Simulation summary

crystal & space group & method & result \\
\hline
In3AlN2As2 & P3m1 & PET-MAD-S 1.6 (machine-learned potential) & volume of the unit cell 159.4 Å³; number of atoms in the cell 8 \\
Cd2Mg2SeTe3 & Amm2, no. 38 & SOGGA & volume of the unit cell 507.8 Å³; number of formula units Z 2 \\
SnW3S6Se2 & P3m1, no. 156 & HSE06+D3(BJ) & volume of the unit cell 219.8 Å³; number of atoms in the cell 12 \\
Eu2Ir3Pt & R-3m & r²SCAN & volume of the unit cell (hexagonal axes, 18 atoms) 335.6 Å³ \\
Ni3V & P63/mmc, no. 194 & r²SCAN & volume of the unit cell (8 atoms) 87.12 Å³ \\
SnMnSr2O6 & I4/m, no. 87 & revM06 & volume of the unit cell (20 atoms) 242.1 Å³; volume per atom 12.11 Å³ \\
AlScGa2O6 & C2/m, no. 12 & WC & volume of the unit cell (Z = 2) 204.1 Å³ \\
hexagonal close-packed Lu & - & SevenNet-l3i5 (machine-learned potential) & volume of the unit cell (2 atoms) 59.08 Å³ \\
Cd2NF & R-3m, no. 166 & PET-OMat-S (machine-learned potential) & volume of the unit cell (hexagonal axes) 183.1 Å³; number of formula units Z 3 \\
Nb2MoN3 & P-3m1, no. 164 & PBEsol & volume of the unit cell (Z = 1) 61.50 Å³ \\
Cu3Mg2P & R-3m, no. 166 & HISS & volume of the unit cell (hexagonal axes) 256.1 Å³; number of formula units Z 3 \\
α-VSr2O4 & I4/mmm, no. 139 & r²SCAN & volume of the unit cell 183.8 Å³; number of formula units Z 2 \\
SnZnCu2Se4 & I-42m, no. 121 & HSE06 & volume of the unit cell (Z = 2) 375.0 Å³ \\
Mg31Pd2Zr15O64 & Pm & r²SCAN & volume of the unit cell (Z = 1) 1437 Å³ \\
CuCsBr3 & I4/mmm, no. 139 & PBEsol & volume of the unit cell 583.0 Å³; number of formula units Z 4 \\
AlFBrI & R3m, no. 160 & rVV10 & volume of the unit cell (hexagonal axes, 12 atoms) 266.5 Å³; volume per atom 22.21 Å³ \\
GaV3Nb3Ge & R3, no. 146 & PBE & volume of the unit cell (hexagonal axes, Z = 3) 372.9 Å³ \\
spinel Rh2CuS4 & Fd-3m, no. 227 & vdW-DF-cx & volume of the unit cell (56 atoms) 929.6 Å³; volume per atom 16.60 Å³ \\
PdRuHf2 & P4/mmm, no. 123 & r²SCAN & volume of the unit cell 69.92 Å³; number of atoms in the cell 4 \\
Mo2SiP & P-6m2, no. 187 & PBEsol & volume of the unit cell 57.31 Å³; number of atoms in the cell 4 \\
W5AlN6 & P3m1 & PBEsol & volume of the unit cell 136.6 Å³; number of atoms in the cell 12 \\
MgAg2SiSe3S & Cm, no. 8 & r²SCAN & volume of the unit cell (Z = 2) 387.0 Å³; volume per atom 24.19 Å³ \\
Pd20Gd3P6 & Fm-3m, no. 225 & PBE+U & volume of the unit cell (116 atoms) 1862 Å³ \\
ZrY2Mg3 & P4/mmm, no. 123 & PET-OMAD-S (machine-learned potential) & volume of the unit cell (Z = 1) 147.5 Å³ \\